Calculations on Sn5SeS4 (C2/m) with r2SCAN with spin–orbit coupling (remark: The undoped crystal's own electrons and holes change the coefficient by 10 μV/K or more up to 10¹⁹ per cm³ at 300 K, up to 10²⁰ at 600 K and up to 10²⁰ at 900 K, and the second set's often at heavier doping and lower temperature too. Those values, of which some even have their sign reversed, hang on the gap, and on giving electrons and holes the same relaxation time. r2SCAN usually makes a gap too narrow. HSE06 gives these bands a gap of 0.13 eV) yield an undoped Seebeck coefficient along the third-best conducting direction at room temperature of -41 μV/K, an undoped Seebeck coefficient along the third-best conducting direction at 600 K of -30 μV/K and an undoped Seebeck coefficient along the third-best conducting direction at 900 K of -16 μV/K.

Calculations on UN2 (Fm-3m) with r2SCAN with spin–orbit coupling (remark: The undoped crystal's own electrons and holes change the coefficient by 10 μV/K or more up to 10¹⁸ per cm³ at 600 K and up to 10²⁰ at 900 K, and the second set's often at heavier doping and lower temperature too. Those values hang on the gap, and on giving electrons and holes the same relaxation time. r2SCAN usually makes a gap too narrow. HSE06 gives these bands a gap of 1.35 eV) yield an intrinsic Seebeck coefficient at 600 K of 106 μV/K and an intrinsic Seebeck coefficient at 900 K of 141 μV/K.

Calculations on Ba3V2Se8 (R-3m) with HSE06 with spin–orbit coupling yield an intrinsic Seebeck coefficient at 900 K of 676 μV/K.

Calculations on Yb4As2O (I4/mmm) with r2SCAN with spin–orbit coupling (remark: The undoped crystal's own electrons and holes change the coefficient by 10 μV/K or more up to 10²¹ per cm³ at 300 K, up to 10²¹ at 600 K and up to 10²¹ at 900 K, and the second set's often at heavier doping and lower temperature too. Those values, of which some even have their sign reversed, hang on the overlap, and on giving electrons and holes the same relaxation time. r2SCAN can close a real gap; The holes are so heavy that they may hop rather than move in bands, which the calculation assumes) yield an a-axis Seebeck coefficient αa (undoped, T = 300 K) of -112 μV/K, an a-axis Seebeck coefficient αa (undoped, T = 600 K) of -117 μV/K, an a-axis Seebeck coefficient αa (undoped, T = 900 K) of -105 μV/K, a c-axis Seebeck coefficient αc (undoped, T = 300 K) of -64 μV/K, a c-axis Seebeck coefficient αc (undoped, T = 600 K) of -102 μV/K and a c-axis Seebeck coefficient αc (undoped, T = 900 K) of -95 μV/K.

With HSE06 with spin–orbit coupling, we obtain for CdAs2 (I4_122) an intrinsic Seebeck coefficient at 600 K of -403 μV/K and an intrinsic Seebeck coefficient at 900 K of -301 μV/K.

Calculations on Ca3Si2P4 (P2_1/c) with HSE06 with spin–orbit coupling yield an intrinsic S(900 K) along the σ_max axis of -502 μV/K and an intrinsic Seebeck coefficient along the second most conductive axis at 900 K of -291 μV/K.

With HSE06 with spin–orbit coupling, we obtain for 1T-SnSe2 (P-3m1) an intrinsic Seebeck coefficient at 600 K of -465 μV/K and an intrinsic Seebeck coefficient at 900 K of -361 μV/K.

Calculations on TcP3 (Pnma) with r2SCAN with spin–orbit coupling (remark: The undoped crystal's own electrons and holes change the coefficient by 10 μV/K or more up to 10¹⁹ per cm³ at 600 K and up to 10²⁰ at 900 K, and the second set's often at heavier doping and lower temperature too. Those values, of which some even have their sign reversed, hang on the gap, and on giving electrons and holes the same relaxation time. r2SCAN usually makes a gap too narrow. HSE06 gives these bands a gap of 0.90 eV) yield an intrinsic Seebeck coefficient at room temperature of -26 μV/K, an intrinsic Seebeck coefficient at 600 K of -39 μV/K and an intrinsic Seebeck coefficient at 900 K of -54 μV/K.